beryllium telluride (BeTe) (P-3m1, no. 164) by r²SCAN+D3(BJ) => unit cell volume (Z = 2) 93.51 Å³, volume per atom 23.38 Å³
Ag3NbTe4 (P-43m, no. 215) by r2SCAN => unit cell volume (8 atoms) 265.5 Å³
Ca5Y4Ge10 (Cmmm, no. 65) by r2SCAN => cell volume (Z = 2) 890.3 Å³
Ni5SbTe2 (I4/mmm, no. 139) by r²SCAN+rVV10 => unit cell volume (16 atoms) 270.2 Å³, volume per atom 16.89 Å³
MgCrTi(PO4)3 (R3c, no. 161) by r²SCAN+U => cell volume V (hexagonal axes, 108 atoms) 1285 Å³, volume per atom 11.90 Å³
BeZnSn2As4 (I-42m) by r2SCAN => unit-cell volume 380.0 Å³, number of atoms in the cell 16
Hf4Ru5In (P4/mmm) by vdW-DF3-opt1 => unit cell volume 165.1 Å³, number of formula units Z 1
In2GaAsP2 (Imm2, no. 44) by r2SCAN => conventional cell volume 296.0 Å³, number of atoms in the cell 12
KV(CO3)2 (P-1, no. 2) by r²SCAN+U => conventional cell volume (Z = 1) 122.0 Å³
Li4Tl3GaSe8 (R3m, no. 160) by PBE => unit cell volume (hexagonal axes, 48 atoms) 1300 Å³
SrCu2Se2 (P-3m1, no. 164) by PBEsol => cell volume 101.4 Å³, number of formula units Z 1
Cr (Pm-3n) by r2SCAN => unit cell volume (8 atoms) 91.68 Å³, volume per atom 11.46 Å³